Within r2SCAN, amorphous N40Si36W24 (remark: a learned potential made the glass; the alloy has partly unmixed; this method failed its lab check) is found to have a total thermal conductivity at 300 K of 1.07 W/(m K), an electronic thermal conductivity at 300 K of 0.561 W/(m K) and a vibrational thermal conductivity at 300 K of 0.50 W/(m K).